DFT results

hybrid DFT (HSE06) gives AgAsIn2S2 (space group I-4m2) (pressurized to 4 GPa) a minimum optical phonon frequency ω_min at the Γ point (imaginary modes negative) of 35.11 1/cm.
DFT (r2SCAN) predicts that Ca5Si2 (space group Pbam) has a ρ of 2.03 g cm⁻³, an E_coh of 3.17 eV/atom and a density of states at the Fermi energy of 0.076 per eV per atom.